We ran r2SCAN on La2Cu4AlSn3 (P-4m2) and found that its optical absorption per unit volume of a small spherical particle in water between 400 and 700 nm is 16 μm²/μm³ and its optical absorption per unit volume of a small spherical particle in water between 700 and 1350 nm is 7.4 μm²/μm³.
When Al2Au4Sr3 (C2/m, #12) is calculated with r2SCAN, the optical absorption per unit volume of a small spherical particle in water between 400 and 700 nm is 26 μm²/μm³ and the optical absorption per unit volume of a small spherical particle in water between 700 and 1350 nm is 6.2 μm²/μm³.
When Ag2Al (P21/m) is calculated with r2SCAN, the optical absorption per unit volume of a small spherical particle in water between 400 and 700 nm is 15 μm²/μm³ and the optical absorption per unit volume of a small spherical particle in water between 700 and 1350 nm is 3.4 μm²/μm³.
We ran r²SCAN+rVV10 on AuS2Se3Sn6 (C2/m, #12) and found that its optical absorption per unit volume of a small spherical particle in water between 400 and 700 nm is 13 μm²/μm³ and its optical absorption per unit volume of a small spherical particle in water between 700 and 1350 nm is 4.9 μm²/μm³.
When Eu2NH (R-3m) is calculated with r2SCAN, the optical absorption per unit volume of a small spherical particle in water between 400 and 700 nm is 8.2 μm²/μm³ and the optical absorption per unit volume of a small spherical particle in water between 700 and 1350 nm is 13 μm²/μm³.
We ran r2SCAN on GaIr4Sc2Si3 (P-4m2, #115) and found that its optical absorption per unit volume of a small spherical particle in water between 400 and 700 nm is 14 μm²/μm³ and its optical absorption per unit volume of a small spherical particle in water between 700 and 1350 nm is 5.9 μm²/μm³.
We ran r2SCAN on LaPd2Sb2 (P4/nmm, #129) and found that its optical absorption per unit volume of a small spherical particle in water between 400 and 700 nm is 18 μm²/μm³ and its optical absorption per unit volume of a small spherical particle in water between 700 and 1350 nm is 7.9 μm²/μm³.
We ran r2SCAN on CuHf3O (Cmcm, #63) and found that its optical absorption per unit volume of a small spherical particle in water between 400 and 700 nm is 16 μm²/μm³ and its optical absorption per unit volume of a small spherical particle in water between 700 and 1350 nm is 5.8 μm²/μm³.
When FeRh2Ru (P4/mmm, #123) is calculated with r2SCAN, the optical absorption per unit volume of a small spherical particle in water between 400 and 700 nm is 6.5 μm²/μm³ and the optical absorption per unit volume of a small spherical particle in water between 700 and 1350 nm is 1.8 μm²/μm³.
We ran r2SCAN on BaYCuSi3 (Fmmm) and found that its optical absorption per unit volume of a small spherical particle in water between 400 and 700 nm is 13 μm²/μm³ and its optical absorption per unit volume of a small spherical particle in water between 700 and 1350 nm is 5.1 μm²/μm³.
We ran r2SCAN on CaCuGe (P-6m2, #187) and found that its optical absorption per unit volume of a small spherical particle in water between 400 and 700 nm is 25 μm²/μm³ and its optical absorption per unit volume of a small spherical particle in water between 700 and 1350 nm is 7.6 μm²/μm³.
We ran r2SCAN on BaIn2Mg3 (P6_3/mmc, #194) and found that its optical absorption per unit volume of a small spherical particle in water between 400 and 700 nm is 17 μm²/μm³ and its optical absorption per unit volume of a small spherical particle in water between 700 and 1350 nm is 5.5 μm²/μm³.